Simulation summary

We ran r2SCAN+rVV10 on a random alloy of Cu2CdGeTe1.5Se2.5 (I-42m) and found that its E_f is -0.3 eV/atom.

We ran r2SCAN+U on SrCu3Rh4O12 (Im-3) and found that its shortest Cu–O bond length is 1.94 Å, its shortest Rh–O bond length is 1.99 Å and its shortest Sr–O bond length is 2.66 Å.

We ran HSE06 + SOC on CdS0.75Se0.25/Cd0.3125Mg0.6875S0.0625Se0.9375 on InP(110) and found that its electron barrier from CdS0.75Se0.25 into Cd0.3125Mg0.6875S0.0625Se0.9375 is 0.733 eV, its hole barrier from CdS0.75Se0.25 into Cd0.3125Mg0.6875S0.0625Se0.9375 is 0.129 eV, its calculated band gap of CdS0.75Se0.25 is 1.86 eV and its calculated band gap of Cd0.3125Mg0.6875S0.0625Se0.9375 is 2.72 eV.

We ran DFT-r2SCAN on La2CuAl3 (No. 69) and found that its real dielectric function ε_1(633 nm) is 1.1 and its absorptive part ε_2 of the complex permittivity for 633 nm light is 16.

When Ca2IrRhGa (No. 5) is calculated with PET-MAD-S 1.6 (machine-learned potential), the incompressibility is 88 GPa.

When n-type carriers in cubic inverse perovskite Ca3GeO is calculated with HSE06 + SOC, the absolute Seebeck coefficient S(T = 900 K) at doping level N = 1e+18 cm⁻³ is -80 uV/K, the absolute Seebeck coefficient S(T = 900 K) at doping level N = 1e+19 cm⁻³ is -288 uV/K and the absolute Seebeck coefficient S(T = 900 K) at doping level N = 1e+20 cm⁻³ is -149 uV/K.

When Na2Mn2TaSe6 (No. 12) is calculated with DFT-r2SCAN, the mean Bader atomic volume of sodium is 9.7 Å^3, the mean Bader atomic volume of manganese is 11.8 Å^3, the mean Bader atomic volume of tantalum is 13.2 Å^3 and the mean Bader atomic volume of selenium is 33.6 Å^3.

We ran DFT-r2SCAN on Mg4Pt3Zn (No. 139) and found that its N_5d(E_F) of Pt in states/(eV·Pt atom) is 0.19 and its N_3d(E_F) of Zn in states/(eV·Zn atom) is 0.006.

We ran DFT-r2SCAN on Cu7S5SeTe (No. 160) and found that its density of states within about 0.4 eV of the Fermi energy is 0.762 states/eV per atom.

We ran DFT-r2SCAN on WIr3 on AlGaN2(000-1) and found that its interface energy E_int is 2.62 J/m².

When delafossite-type CuNbN2 is calculated with DFT-r2SCAN, the V_zz at the Cu nucleus is -10.0 ×10²¹ V/m², the electric field gradient asymmetry η at the copper nucleus is 0.00, the abs(C_Q) for Cu is 53.3 MHz, the highest nuclear quadrupole resonance frequency of copper is 26.6 MHz, the V_zz at the Nb nucleus is 4.26 ×10²¹ V/m² and the electric field gradient asymmetry η at the niobium nucleus is 0.00.

When gamma′-GaSe (No. 166) is calculated with G0W0 with spin-orbit coupling, the calculated electronic band gap is 2.0 eV. Measurements on GaSe (phase not stated) find a band gap of 2.05 eV (298 K).

We ran PBEsol+DMFT on Ti2IrSi3 (No. 123) and found that its largest long-lived d-shell local moment in the paramagnetic state is 0.111 Bohr magnetons, its maximum short-time (τ = 0) d-shell moment is 1.605 Bohr magnetons and its effective mass enhancement is 1.108.

When Sc4RhAl3 (No. 123) is calculated with DFT-r2SCAN, the mean Bader atomic volume of scandium is 11.9 Å^3, the mean Bader atomic volume of rhodium is 25.4 Å^3 and the mean Bader atomic volume of aluminum is 25.1 Å^3.

We ran DFT-HSE06 on scheelite-type PbMoO4 and found that its calculated lowest direct bandgap is 3.88 eV.

We ran DFT-r2SCAN on Co4NiPt5 (No. 123) and found that its incompressibility is 227 GPa.

We ran r2SCAN+rVV10 on CaSn2F6 (P-1) and found that its dE_g/dP is -124 meV/GPa, its calculated hydrostatic deformation potential of the gap (dE_g/dlnV) is 3.40 eV, its calculated hydrostatic deformation potential of the lowest direct gap (dE/d ln V) is 3.70 eV and its K is 27.5 GPa.

We ran r2SCAN, against HSE06's band edges on the point defect Li_i in CoSb2-type IrN2 and found that its donor level below the CBM is 0.10 eV and its ionisation energy of the defect's deepest level with respect to the closer band edge is 0.10 eV.

When LaGaC (No. 12) is calculated with DFT-r2SCAN, the bare Drude plasma energy is 2.83 eV, the minimum principal-axis bare plasma energy ħω_p,min is 2.29 eV, the lowest plasmon energy is 12.86 eV, the solar absorptance α_s (opaque) is 49 %, the luminous transmittance of a 10 nm thick film is 28 % and the hyperbolic bandwidth is 0.00 eV.

We ran DFT-r2SCAN on Cu2OF2 (No. 70) and found that its second-order elastic constant C44 is 4.1 GPa, its second-order elastic constant C55 is 5.9 GPa and its second-order elastic constant C66 is 45.8 GPa.

When rock-salt ZrC is calculated with DFT-r2SCAN, the ρ_calc is 6.55 g/cm3, the signed distance to the hull of all other phases (positive above) is -64 meV atom⁻¹, the cohesive energy of the solid is 7.65 eV/atom and the density of states at the Fermi energy is 0.13 per eV per atom. Measurements on it find a density of 6.44 g/cm³ and a cohesive energy of 7.93 eV per atom (NaCl type).

When Lu2(CN2)3 (No. 167) is calculated with DFT-HSE06, the calculated electronic band gap is 5.4 eV.

When alpha-Ti3AlC2 is calculated with DFT-r2SCAN, the incompressibility is 168 GPa. In experiments on it, the bulk modulus is 165 GPa (sound velocities).

When Ca2Hf7O16 (No. 148) is calculated with DFT-r2SCAN, the slope of ω(P) for the highest-energy phonon is 4.6 cm-1/GPa, the mode Grüneisen parameter γ(ω_max) is 1.13, the lowest Grüneisen parameter among modes from 50 cm-1 upward is 0.8 and the bulk modulus (K) is 195 GPa.

We ran r2SCAN+rVV10 on La4AsNSe2 (No. 10) and found that its N_5d(E_F) of La in states/(eV·La atom) is 0.57, its N_4f(E_F) of La in states/(eV·La atom) is 0.086, its N_4s(E_F) of As in states/(eV·As atom) is 0.002, its N_4p(E_F) of As in states/(eV·As atom) is 0.078, its N_2p(E_F) of N in states/(eV·N atom) is 0.040 and its N_4p(E_F) of Se in states/(eV·Se atom) is 0.063.

When Eu3Y(PO4)4 (No. 8) is calculated with DFT-r2SCAN, the B/G is 2.75, the longitudinal wave speed c_L is 6.19 km s⁻¹, the transverse sound velocity is 3.06 km s⁻¹, the Debye-averaged speed of sound is 3.44 km s⁻¹, the Θ_D is 441 K and the lower limit of lattice thermal conductivity is 1.3 W/(m K).

We ran DFT-r2SCAN on BaCaReN3 (No. 194) and found that its electron effective mass m_n* (density of states) is 3.7 mₑ, its electron effective density of states (Nc) at 300 K is 1.8e+20 cm⁻³, its gap to the next-higher conduction band is 0.29 eV, its m_h* is 0.90 mₑ, its density-of-states mass m_d* for holes is 7.3 mₑ and its valence band effective density of states N_v at 300 K is 5e+20 cm⁻³.

We ran DFT-r2SCAN on BeGeAs2 (I-42d) (temperature: 300) and found that its largest principal value of the r2SCAN BTE lattice thermal conductivity tensor at 300 K is 45.92 W/(m K), its κ_L (avg., isotopically pure, 300 K, r2SCAN-BTE) is 47.92 W/(m K), its τ_4ph⁻¹/τ_tot⁻¹ for heat-carrying modes (r2SCAN-BTE, T = 300 K) is 6.0 %, its MFP below which phonons contribute 50% of κ_lat at 300 K (r²SCAN, BTE) is 327.8 nm, its lattice thermal conductivity along the a axis at 300 K from the Boltzmann transport equation with r2SCAN is 45.92 W/(m K) and its lattice thermal conductivity along the b axis at 300 K (BTE, r2SCAN) is 45.92 W/(m K).

When MoVC (No. 11) is calculated with DFT-HSE06, the calculated electronic band gap is 0.0 eV. As measured, MoVC (hexagonal) has a band gap of 0 eV (a metal, no gap).

When CaY2Ag2Al7 (No. 166) is calculated with DFT-r2SCAN, the D(E_F) is 0.39 per eV per atom.

We ran DFT-r2SCAN on BaZnSi (P-6m2) and found that its L* value is 65, its CIELAB a* (+ red, − green) is 9, its b* is -6 and its C* (CIELAB color) is 11.

We ran DFT-r2SCAN on Sr2AgIn6 (C2/m) and found that its real dielectric function ε_1(633 nm) is -11 and its absorptive part ε_2 of the complex permittivity for 633 nm light is 19.